r²SCAN with HSE06 band edges run on Ba2Mg(BO3)2 (R-3m, no. 166), magnesium vacancy, at the defect's most favorable μ limit finished: defect formation energy at mid-gap = -0.60 eV
r²SCAN with HSE06 band edges run on Cu2AlBS4 (I-4), Si on B's site, in the growth that favours it most finished: defect formation energy at mid-gap = 1.26 eV
r²SCAN with HSE06 band edges run on Y3Ga5O12 (Ia-3d, no. 230), yttrium vacancy, at the defect's most favorable μ limit (remark: further charges may be stable) finished: defect formation energy at mid-gap = 3.78 eV
r²SCAN with HSE06 band edges run on PtIn6Ge2O9 (Fm-3m, no. 225), oxygen-site fluorine, 4b position, fractional coordinates 0.5, 0.5, 0.5, optimal growth conditions for forming the defect finished: defect formation energy at mid-gap = -0.71 eV
r²SCAN with HSE06 band edges run on Cu2HgSiTeS3 (Cm, no. 8), mercury-site lithium, at the defect's most favorable μ limit (remark: further charges may be stable) finished: defect formation energy at mid-gap = -0.32 eV
r²SCAN with HSE06 band edges run on Y3AlO6 (Cmc21), F on O's site, site 8b at 0.16 0.02 0.27, in the growth that favours it most (remark: further charges may be stable) finished: defect formation energy at mid-gap = -0.79 eV
r²SCAN+rVV10 with HSE06 band edges run on MgCdTe2 (I-42d, no. 122), cadmium vacancy, at the defect's most favorable μ limit finished: defect formation energy at mid-gap = 1.42 eV
r²SCAN+rVV10 with HSE06 band edges run on Hg2GeSiAs4 (I-4, no. 82), silicon vacancy, at the defect's most favorable μ limit finished: defect formation energy at mid-gap = 1.04 eV
r²SCAN with HSE06 band edges run on Tb3ONSe2 (C2/m, no. 12), nitrogen-site carbon, at the defect's most favorable μ limit finished: defect formation energy at mid-gap = 1.91 eV
r²SCAN+rVV10 with HSE06 band edges run on LiTlS (P4/nmm, no. 129), lithium-site nickel, at the defect's most favorable μ limit finished: defect formation energy at mid-gap = 0.10 eV
r²SCAN with HSE06 band edges run on BaNdGaO4 (P212121, no. 19), neodymium vacancy, at the defect's most favorable μ limit finished: defect formation energy at mid-gap = 1.43 eV
r²SCAN with HSE06 band edges run on Cd4BeS5 (I-4, no. 82), sulfur antisite on the cadmium site, at the defect's most favorable μ limit (remark: further charges may be stable) finished: defect formation energy at mid-gap = 1.80 eV
r²SCAN with HSE06 band edges run on Cd2GeSiP4 (I-4), O on P's site, in the growth that favours it most finished: defect formation energy at mid-gap = 2.26 eV
r²SCAN+rVV10 with HSE06 band edges run on Sr2AlGeP (P21/m, no. 11), aluminum vacancy, at the defect's most favorable μ limit finished: defect formation energy at mid-gap = 1.26 eV
r²SCAN with HSE06 band edges run on Ta9VO25 (I-4), O vacancy, site 8g at 0.18 0.78 0.01, in the growth that favours it most (remark: further charges may be stable) finished: defect formation energy at mid-gap = -0.27 eV
r²SCAN with HSE06 band edges run on Na2PtH6 (Fm-3m, no. 225), sodium-site silver, atomic chemical potentials pinned by the products of host decomposition finished: defect formation energy at mid-gap = 1.81 eV